Calculated properties

## double perovskite LiLa2NbO6, +1% biaxial strain in the (001) plane
HISS results
computed minimum vertical band gap: 5.907 eV

## Sc2NiGa (P4/mmm)
PBEsol+DMFT results
highest long-lived on-site d-electron moment in the paramagnetic (PM) phase: 0.097 μ_B
largest unscreened (instantaneous) d-shell local moment: 1.032 μ_B
QP mass enhancement: 1.139